Computed values

Q: What does PET-OMAD-S+D3(BJ) (machine-learned potential) give for trigonal ScAgSe$_2$ (space group P3m1, trigonal)?
A: The formation energy is -1.03 eV per atom.